Calculated properties

| crystal | space group | functional | remark | result |
|---|---|---|---|---|
| LaY₃Al₈ | #156 | r²SCAN | - | C11 165 GPa; C12 37.8 GPa; C13 45.5 GPa; C33 131 GPa; C44 64.3 GPa; C14 0.1 GPa |
| Ru2CuAl3 | P4/mmm | GGA-PBEsol | doubtful | total EPC strength λ 0.201 |